According to r2SCAN, DyPd₂Sn (111) (space group Fm3̄m) (terminated by half a layer of Sn, with Pd beneath) has a Δz of surface Sn (positive away from the slab center) of -0.18 Å.
At the r2SCAN level, V<sub>5</sub>Ru<sub>6</sub>As (space group Immm) (remark: metallic, and in good metals electrons carry most of the heat) shows a ratio of bulk modulus to shear modulus of 2.33, a speed of sound (longitudinal) of 6.44 km s⁻¹, a v<sub>t</sub> of 3.36 km s⁻¹, an average sound velocity of 3.76 km s⁻¹, a θ<sub>D</sub> of 471 K and a lower limit of lattice thermal conductivity of 1.3 W m-1 K-1.
At the r2SCAN level, Zr<sub>2</sub>ZnAl<sub>2</sub> (space group C2/m) shows a volume per atom of 18.5 Å3/atom.
According to r2SCAN, PdTi<sub>2</sub>S<sub>4</sub> (space group C2/m) has a C11 of 143 GPa, a C12 of 65.7 GPa, a C13 of 58.4 GPa, a C22 of 169 GPa, a C23 of 47.8 GPa and a C33 of 143 GPa.